Simulation summary

We ran r2SCAN meta-GGA on rubidium yttrium oxide (RbYO$_2$) (P6$_3$/mmc, #194) and found that its mass density is 5.019 g/cc, its average nearest-neighbour interatomic distance is 2.463 Å, its a-axis lattice constant is 3.481 Å, its lattice constant c is 13.01 Å and its average distance from the Rb site to its 6 nearest neighbors is 2.913 Å.

When NbTeSe (P21/m) is calculated with rev-vdW-DF2, the mass density is 6.92 g/cc, the ΔE vs. competing phases is 30 meV per atom and the N(E$_F$) is 0.59 per eV per atom.

When non-crystalline Hf–Si–Al–O–N (29.5 at.% Hf, 6.6 at.% Si, 2.7 at.% Al, 30.6 at.% O and 30.6 at.% N) is calculated with r2SCAN+rVV10 (remark: a learned potential made the glass), the ρ is 8.60 g/cc.

When In$_2$MgN$_4$Si (I$\bar{4}$2m, #121) is calculated with r2SCAN meta-GGA, the mass density is 5.420 g/cc, the average nearest-neighbour interatomic distance is 1.905 Å, the a-axis lattice constant is 4.786 Å, the lattice constant c is 9.045 Å and the average distance from the In site to its 4 nearest neighbors is 2.146 Å.

We ran r2SCAN meta-GGA on potassium thorium sulfide (K$_2$ThS$_3$) (C2/m, #12) and found that its mass density is 3.86 g/cc, its ΔE vs. competing phases is -108 meV per atom and its atomization energy per atom is 4.73 eV per atom.

When amorphous Si57Al16Mg16Sr11 oxide is calculated with r2SCAN+rVV10 (remark: a learned potential made the glass), the ρ is 2.787 g/cc, the modulus of elasticity is 78.797 GPa, the cation coordination number (mean) is 4.469, the avg. bond length is 1.890 Å and the ΔE$_{form}$ is -3.060 eV per atom.

We ran r2SCAN+rVV10 on molybdenum technetium antimonide (Mo$_8$TcSb) (Cmcm, #63) (spin-restricted) and found that its mass density is 9.93 g/cc, its atomization energy per atom is 5.75 eV per atom and its N(E$_F$) is 0.477 per eV per atom.

We ran r2SCAN meta-GGA on La12In3Al (P4/mmm) and found that its mass density is 6.55 g/cc.

When B2 CoHf (Pm$\bar{3}$m, #221) is calculated with GGA-PBEsol, the mass density is 13.05 g/cc, the ΔE vs. competing phases is 39 meV per atom and the N(E$_F$) is 1.18 per eV per atom.

When calcium yttrium antimonide (Ca$_3$Y$_2$Sb$_4$) (P2$_1$, #4) is calculated with r2SCAN meta-GGA, the mass density is 4.82 g/cc and the atomization energy per atom is 4.03 eV per atom.

When cadmium aluminum gallium selenide (Cd$_2$Al$_3$GaSe$_8$) (C2, #5) is calculated with HSE06 hybrid DFT, the mass density is 4.560 g/cc, the average nearest-neighbour interatomic distance is 2.438 Å, the a-axis lattice constant is 8.242 Å, the unit-cell parameter b is 10.80 Å, the lattice constant c is 8.242 Å and the β (conventional cell) is 89.99 °.

We ran r2SCAN meta-GGA on tantalum niobium cobalt silicide (Ta$_3$NbCo$_2$Si$_4$) (C2, #5) and found that its mass density is 10.37 g/cc, its average nearest-neighbour interatomic distance is 2.395 Å, its a-axis lattice constant is 6.154 Å, its unit-cell parameter b is 7.733 Å, its lattice constant c is 6.155 Å and its β (conventional cell) is 108.7 °.

We ran r2SCAN meta-GGA on As$_3$IrSi (Pc, #7) and found that its mass density is 8.01 g/cc, its ΔE vs. competing phases is 124 meV per atom and its atomization energy per atom is 4.38 eV per atom.

When non-crystalline GeTeSe (atomic ratio Ge:Te:Se = 13:55:32) is calculated with r2SCAN+rVV10 (remark: a learned potential made the glass), the ρ is 5.10 g/cc.

When yttrium hafnium nitride (Y$_3$Hf$_3$N$_7$) (Cmcm, #63) is calculated with r2SCAN+rVV10, the mass density is 8.76 g/cc and the atomization energy per atom is 7.13 eV per atom.

When LaRhSn (P-62m) is calculated with r2SCAN meta-GGA, the mass density is 8.66 g/cc, the ΔE vs. competing phases is -56 meV per atom, the atomization energy per atom is 5.15 eV per atom and the N(E$_F$) is 0.83 per eV per atom.